First-principles data

[SCAN] Pt2TeSe (No. 187) (remark: doubtful: it includes the strain energy of another functional's geometry): mixing enthalpy with respect to P63/mmc PtTe and P63/mmc PtSe = -3.194 meV atom⁻¹